formula  space group  system  theory  remark  result
LiAuF4  C2/c  -  r²SCAN  -  E<sub>hull</sub> 0.0 meV per atom; energy of cohesion 3.34 eV atom⁻¹; density 6.04 g/cc; heat of formation with spin-orbit effects included -1.937 eV atom⁻¹
B1 BaO  -  -  r²SCAN  -  volume 21.7 A^3/atom
amorphous Al68Lu32 oxide  -  -  r2SCAN+rVV10  a learned potential made the glass; this method failed its lab check; its conductivities tend to be low  AF thermal conductivity at 300 K 0.921 W/m·K; thermal diffusivity a (T = 300 K) 0.379 mm²/s
Tl2CeBiS4  P2/m  -  r2SCAN+rVV10  -  number of electrons in occupied 6s states per Bi atom 2.0; occupied Bi 6s band center relative to the valence band maximum -11.14 eV; number of electrons in occupied 6p states per Bi atom 2.1; number of electrons in occupied 3p states per S atom 4.6; occupied S 3p band center relative to the valence band maximum -3.28 eV
triclinic Hf<sub>15</sub>SiO<sub>32</sub>  P1  -  r²SCAN  -  electron DOS effective mass 7.2 m0; N<sub>c</sub> at 300 K 4.8e+20 cm^-3; energy of the next conduction band above the lowest one 0.04 eV; effective mass of holes 7.5 m0; m<sub>dh</sub>* 8.1 m0; N<sub>V</sub> (300 K) 5.7e+20 cm^-3
chalcopyrite MgSnAs<sub>2</sub>  -  temperature: 300  Boltzmann equation in r2SCAN  -  BTE-calculated mean phonon thermal conductivity κ<sub>ph</sub> at 300 K using the r²SCAN functional 13.96 W/m·K; minimum over directions of the lattice thermal conductivity κ<sub>l</sub> at 300 K from r2SCAN Boltzmann transport 13.72 W/m·K; max-to-min anisotropy ratio of the phonon thermal conductivity at 300 K from r²SCAN BTE calculations 1.05; mean relative phonon linewidth at 300 K (BTE, r2SCAN) 0.70 %; fraction of the phonon thermal conductivity carried by interband tunneling at 300 K (r2SCAN BTE) 0.86 %
tetragonal CaMoNiP<sub>2</sub>  I-4m2  -  r²SCAN  -  product of resistivity and electron mean free path along the least favourable axis 21.6 ×10⁻¹⁶ Ω m²
hexagonal Ag<sub>6</sub>InBi  P-6m2  -  r²SCAN  -  lightness in the CIE L*a*b* color space 86; a* (CIELAB colour) 4; b* value 2; C* 4
monoclinic CuAl<sub>2</sub>Ru<sub>2</sub>  P2/c  2:2 superlattice  PET-OMAD-S (machine-learned potential)  -  bulk modulus B 180 GPa
rhombohedral Y<sub>2</sub>VCu<sub>3</sub>  R-3m  -  LDA  -  net magnetic moment μ 0.49 μB/atom
CsK2CeF6  R3  -  r2SCAN+U  -  Bader volume averaged over Cs sites 37.9 Å^3; Bader volume averaged over K sites 20.2 Å^3; Bader volume averaged over Ce sites 19.3 Å^3; Bader volume averaged over F sites 19.2 Å^3
SiC<sub>2</sub>N<sub>4</sub>(111)/RbYS<sub>2</sub>(10-14)  -  -  r2SCAN+rVV10  -  shortest film–substrate distance 2.08 Å; interface dipole potential 1.02 eV
orthorhombic Mg<sub>3</sub>ZnO<sub>4</sub>  Imm2  external pressure of 8 GPa  WC  -  theoretical band gap 2.63 eV
monoclinic C<sub>13</sub>H<sub>17</sub>N<sub>3</sub>O  Cc  -  r2SCAN+rVV10  -  C–H nearest-neighbor distance 1.09 Å; C–N nearest-neighbor distance 1.16 Å; C–O nearest-neighbor distance 1.44 Å
orthorhombic Mg<sub>2</sub>ZnTe<sub>3</sub>  Cmc2<sub>1</sub>  -  HSE06  -  theoretical smallest direct gap 2.96 eV
orthorhombic MnFe<sub>4</sub>Si<sub>3</sub>  Amm2  (100) slab, Mn<sub>2</sub>FeSi<sub>3</sub> termination above 2 Fe and, on the other side, 2 Fe termination above Fe<sub>3</sub>Si<sub>3</sub>  r²SCAN  -  mean surface energy γ 1.83 J/m2; average isotropic surface stress (positive = tensile) 0.9 N/m
half-Heusler TbPtSb  -  C at the Sb position, under the most favorable growth conditions for the defect  r2SCAN with HSE06 band edges  -  energy of defect formation with the Fermi level at the gap centre 4.65 eV
tetragonal Ta<sub>2</sub>Os<sub>4</sub>ZnSn  P4/mmm  (102) slab  r²SCAN  -  surface energy 2.79 J/m2
trigonal Rb<sub>3</sub>TlPu<sub>2</sub>O<sub>9</sub>  P-3m1  -  r²SCAN  -  E<sub>hull</sub> 87 meV per atom; energy of cohesion 4.57 eV atom⁻¹; density 7.02 g/cc; heat of formation with spin-orbit effects included -2.214 eV atom⁻¹
K3Y2US6  C2/m, No. 12  -  r2SCAN+rVV10  -  number of electrons in occupied 3p states per K atom 6.0; occupied K 3p band center relative to the valence band maximum -15.13 eV; number of electrons in occupied 4d states per Y atom 1.7; number of electrons in occupied 6d states per U atom 2.0; number of electrons in occupied 5f states per U atom 3.2; occupied U 5f band center relative to the valence band maximum -0.24 eV
triclinic Ca<sub>4</sub>SiN<sub>4</sub>  P-1  -  HSE06  -  theoretical band gap 2.69 eV
rutile SnO<sub>2</sub>  P4<sub>2</sub>/mnm  migration of the Ti interstitial, charge state +4  r²SCAN  The lowest form's or the saddle's largest moves, in the smaller cell and then in HSE06, add up to over 0.8 Å, so HSE06's value is less sure  E<sub>m</sub> along [0 0 1] 0.48 eV; upper-bound migration barrier for 3D percolation 1.60 eV
tetragonal PtAlTaO<sub>6</sub>  P4<sub>2</sub>nm  -  r²SCAN  -  E<sub>hull</sub> 28 meV per atom; energy of cohesion 6.13 eV atom⁻¹; density 8.77 g/cc; heat of formation with spin-orbit effects included -2.330 eV atom⁻¹
triclinic Ge<sub>3</sub>Si<sub>13</sub>  P1  -  r²SCAN  -  largest electro-optic tensor element r<sub>ij</sub> 0.02 pm/V; (n³r)_max 0.78 pm/V; maximum electro-optic figure of merit n³r/ε (ε along the field) 0.06 pm/V
RbIn2TiBr6  P-1  -  r2SCAN+U+rVV10  -  E<sub>hull</sub> 47 meV per atom; density 4.04 g/cc
orthorhombic TaNbMo<sub>6</sub>  Amm2  -  PET-OMAD-S (machine-learned potential)  -  bulk modulus B 236 GPa
trigonal VMo<sub>2</sub>Co<sub>9</sub>  P-3m1  -  GGA-PBEsol  -  ΔE<sub>f</sub> -0.11 eV atom⁻¹
monoclinic Nd<sub>2</sub>ScRhO<sub>6</sub>  P2<sub>1</sub>/c  -  r²SCAN  -  energy separation between the two highest valence bands 0.00 eV
monoclinic LaPbO<sub>2</sub>Cl  P2<sub>1</sub>/m  -  HSE06  -  theoretical band gap 4.24 eV
tetragonal AgCuCdGeSe<sub>4</sub>  I-4  missing Cu atom  r2SCAN+rVV10 with HSE06 band edges  -  (0/-) acceptor level above the valence band 0.05 eV; (0/-) acceptor level below the conduction band 0.76 eV
tetragonal Pd<sub>5</sub>InAs  P4/mmm  -  phonons alone in r2SCAN, at 300 K  -  electronic mean free path ℓ at T = 300 K calculated with r²SCAN 28.9 nm
Pd2Pt3Sn2  C2/m  -  r²SCAN  -  Pt–Sn nearest-neighbor distance 2.68 Å; Pd–Sn nearest-neighbor distance 2.75 Å; Pd–Pt nearest-neighbor distance 2.78 Å